DFT results

| compound | space group | system | functional | remark | calculated energy gap at the surface [eV] |
|---|---|---|---|---|---|
| GdTa3O9 | P21/m | (10-1) surface, ending in 2 O over Gd and O | r2SCAN | - | 3.51 |
| diamond (C) | - | (110) facet, top layer a half layer of C, then C | r2SCAN | - | 0.00 |
| Cu$_2$CdGeSe$_2$S$_2$(100) slab | C2 | top layer a half layer of Cu, then SeS | r2SCAN | - | 0.44 |
| WMoSe$_4$(010) slab | Cmm2 | top layer 2 Se, then WMo | r²SCAN+rVV10 | - | 1.08 |
| Ba$_3$Bi$_2$(PO$_4$)$_4$(110) slab | C2/c | top layer O (out of 3 O), then 2 O (out of 3 O) and Ba | r2SCAN | - | 3.76 |
| Ru2TiSi | Fm-3m | (111) surface, ending in half a plane of Ti over Ru | r2SCAN | - | 0.00 |
| Mg4P6N12S | I-43m | (100) surface, ending in half a plane of P over 2 Mg | r2SCAN | - | 1.13 |
| CsI$_4$(001) slab | P2$_1$/c | top layer CsI, then I | r²SCAN+rVV10 | - | 1.89 |
| Sr3Si4P6 | P21/m | (001) surface, ending in 2 P over Sr | r2SCAN | - | 0.80 |
| Cu$_2$CoSnSe$_4$(001) slab | I$\bar{4}$2m | top layer a half layer of Cu, then 2 Se | r2SCAN | - | 0.37 |
| TlHgAsS$_3$(001) slab | Cmce | top layer Tl, then AsS$_2$ | r²SCAN+rVV10 | - | 1.52 |
| Ba$_2$CaSeO$_6$(111) slab | Fm$\bar{3}$m | top layer a half layer of Ca, then Ba | r2SCAN | - | 2.29 |
| PdSiSe$_3$(100) slab | C2/m | top layer Se, then Se and Pd | r²SCAN+rVV10 | - | 1.13 |
| C$_8$H$_{12}$MnN$_{10}$O$_2$(010) slab | Cc | top layer H, then H, 2 H, C$_2$N (out of C$_2$ON$_3$), N, H, C, CN, H, ON$_2$ (out of C$_2$ON$_3$) and H | r²SCAN+rVV10 | - | 2.54 |
| steedeite (NaMn$_2$H$_2$Si$_3$BO$_{11}$) | - | (01$\bar{1}$) facet, top layer O, then H (out of HO), O, H, O (out of HO) and SiO | r²SCAN+U | - | 2.75 |
| (100)-oriented NbHfO₄ surface | I4₁md | outermost layer O, subsurface HfNbO₂ | r2SCAN | - | 0.17 |
| Nd$_3$FeGaSe$_7$(10$\bar{1}$0) slab | P6$_3$ | top layer a half layer of Fe, then Se, Se, Se, Nd, Nd, Se, GaSe, Nd, Se, Se, Se, Se, Nd, GaSe, Se, Nd, Nd, Se, Se, Se, 2 Fe and Se | r2SCAN | 4f levels left out | 0.75 |
| Cs2ZnCl4 | Pnma | (010) surface, ending in half a plane of Cl over Cs2ZnCl2 and 2 Cl | r²SCAN+rVV10 | - | 5.06 |
| elpasolite Rb2NaYF6 | Fm-3m | (110) surface, ending in half a plane of F over Rb2NaYF2 | r2SCAN | - | 6.68 |
| Hg(OH)F(010) slab | P2$_1$2$_1$2$_1$ | top layer OF, then Hg$_2$H$_2$ | r2SCAN | - | 1.72 |
| MgNbF$_6$(11$\bar{1}$) slab | C2/m | top layer a half layer of F, then F | r2SCAN | - | 0.42 |